Simulation summary

GaNiV$_{6}$ (space group Pm$\bar{3}$) | r2SCAN meta-GGA | unit cell volume: 104.2 Å³ | number of atoms in the cell: 8 | volume per atom: 13.02 Å³